First-principles data

CoPO₄ (Pnma) was studied in r²SCAN+U, where its square root of the per-axis mean-square displacement (MSD) of Co at 0 K equals 0.040 Å, its square root of the per-axis mean-square displacement (MSD) of P at 0 K equals 0.040 Å and its square root of the per-axis mean-square displacement (MSD) of O at 0 K equals 0.056 Å.
C₂H₄N₈O₂Rb₂ (P2₁/c) was studied in r²SCAN+rVV10, where its principal component of the electric field gradient at the oxygen site equals -13.1 ×10²¹ V/m², its quadrupole asymmetry parameter for oxygen equals 0.78, its absolute value of the nuclear quadrupole coupling constant of oxygen equals 8.13 MHz and its position of the highest-frequency peak in the oxygen NQR spectrum equals 2.23 MHz.
Within DFT (r2SCAN), ScCu₉Ga₂ (R-3m) is found to have an average Sc Bader charge of 1.65 e, an average Cu Bader charge of -0.23 e and an average Ga Bader charge of 0.21 e.
Within DFT (r2SCAN), Ti₄AuInN₂ (P-6m2) is found to have a nearest-neighbour bond length d(Ti–N) of 2.08 Å, a nearest-neighbour bond length d(Ti–Au) of 2.84 Å and a nearest-neighbour bond length d(Ti–In) of 2.97 Å.
Within DFT (r2SCAN), WRuB₆(011) surface (Imm2) is found to have an E_surf of 3.2 J m-2.
Within DFT-PBEsol, Cd₅HgSTe₅ (P3m1) is found to have a lowest optical-branch frequency at the BZ center (negative for an imaginary mode) of 16.88 1/cm.
Holes in PbZnF6 (R-3) was studied in HSE06+SOC, where its peak τ-scaled power factor σS²/τ at 300 K equals 38 ×10¹⁰ W/(m K² s), its peak τ-scaled power factor σS²/τ at 600 K equals 59 ×10¹⁰ W/(m K² s) and its peak τ-scaled power factor σS²/τ at 900 K equals 64 ×10¹⁰ W/(m K² s).
AgV₂O₅ (Pnma) was studied in r²SCAN+U, where its V/N equals 13 Å³/atom.
Within r²SCAN shifted to the HSE06 gap, LuNb₃(PO₄)₆ (R3) is found to have a photon energy at which the direct absorption coefficient reaches 1 μm⁻¹ of 4.62 eV, a theoretical onset–gap separation (E_onset − E_gap) of 0.03 eV, a photon energy at which the direct absorption coefficient reaches 10 μm⁻¹ of 4.72 eV, an optical absorption coefficient for vertical transitions at a wavelength of 589 nm of 0.00 per μm and an ideal solar cell efficiency for a 0.5 μm thick absorber with direct absorption only of 0.0 %.
Within DFT (LDA), NiFe₂ZnN (P4/mmm) is found to have a theoretical band gap E_g of 0.0 eV.
Within DFT (r2SCAN), NaInSn₂ (P2₁2₁2₁) is found to have a magnetic moment of 0.0 μ_B/atom.
rock-salt NiO (spins ferromagnetic) was studied in DFT-PBEsol (remark: doubtful), where its formation energy equals -0.5 eV atom⁻¹. In experiments on NiO (rock salt, Fm-3m), the formation enthalpy is -240 kJ/mol.
Within r²SCAN+rVV10, InGaS₃ (Cmc2₁) is found to have a m_e* along a of 0.24 m₀, a conduction-band effective mass along c of 0.27 m₀ and an electron effective mass along b of 0.28 m₀.
Within r²SCAN+rVV10, CsTlAg₂I₄ (I222) is found to have an electron band mass of 1.80 m₀.
Within DFT (r2SCAN), Au2TaAl (P4mm) is found to have an elastic tensor component C11 of 261 GPa, an elastic tensor component C12 of 114 GPa, an elastic tensor component C13 of 136 GPa, an elastic tensor component C33 of 203 GPa, an elastic tensor component C44 of 59.3 GPa and an elastic tensor component C66 of 37.9 GPa.
BaRh2Ge2 (I4/mmm) was studied in HSE06+SOC, where its intrinsic σ/τ at 300 K equals 230 ×10¹⁸ per Ω m s, its intrinsic σ/τ at 600 K equals 230 ×10¹⁸ per Ω m s and its intrinsic σ/τ at 900 K equals 230 ×10¹⁸ per Ω m s.
RbTe (Pbam) (+1.6% uniaxial strain along [100]) was studied in DFT-PBEsol, where its longest Rb–neighbour distance in the first coordination sphere equals 3.937 Å and its ⟨ε_⊥⟩ equals -0.319 %.
Al₄CS₄ (Cmc2₁) was studied in DFT (r2SCAN), where its formation energy equals -1.0 eV atom⁻¹.
Within DFT (r2SCAN), LaRhPdGa₂ (P4/nmm) is found to have a Fermi-level DOS projected onto La 5d orbitals (per eV per La atom) of 0.67, a Fermi-level DOS projected onto La 4f orbitals (per eV per La atom) of 0.073, a Fermi-level DOS projected onto Rh 4d orbitals (per eV per Rh atom) of 0.22, a Fermi-level DOS projected onto Pd 4d orbitals (per eV per Pd atom) of 0.19, a Fermi-level DOS projected onto Ga 4s orbitals (per eV per Ga atom) of 0.038 and a Fermi-level DOS projected onto Ga 4p orbitals (per eV per Ga atom) of 0.41.
Within GW (G0W0@r²SCAN), PtSbAs (P213) is found to have a theoretical lowest direct bandgap of 0.960 eV.
Within DFT (r2SCAN), Sc6Rh2In (Immm) is found to have a Fermi-level DOS projected onto Sc 3d orbitals (per eV per Sc atom) of 1.13, a Fermi-level DOS projected onto Rh 4d orbitals (per eV per Rh atom) of 0.21, a Fermi-level DOS projected onto In 5s orbitals (per eV per In atom) of 0.024 and a Fermi-level DOS projected onto In 5p orbitals (per eV per In atom) of 0.30.
BaY(BO₃)₂ (C2/c) was studied in hybrid DFT (HSE06), where its theoretical band gap E_g equals 0.0 eV.
amorphous silicon calcium oxynitride (Ca/(Si+Ca) = 0.15, N/(N+O) = 0.52) was studied in r²SCAN+rVV10 (remark: a learned potential made the glass), where its high-frequency dielectric constant equals 3.31 and its ε_static equals 8.35.
Within hybrid DFT (HSE06), CuGe2O5 (Pnma) is found to have a theoretical lowest direct bandgap of 4.35 eV and a ρ of 4.44 g/cc.